First-principles data

TiSiC2 in P3m1, +2% biaxial strain in the (0001) plane, other dimensions held
functional: DFT (r2SCAN)
static dielectric constant κ: 17.8

Y2InN3 in P-3m1, at 10 GPa
functional: DFT (r2SCAN)
static dielectric constant κ: 33.2

ordered Mg0.5Zn0.5O in P3m1, at 10 GPa
functional: DFT (r2SCAN)
static dielectric constant κ: 6.5

potassium strontium carbonate fluoride in P-6m2
functional: DFT (r2SCAN)
static dielectric constant κ: 11.1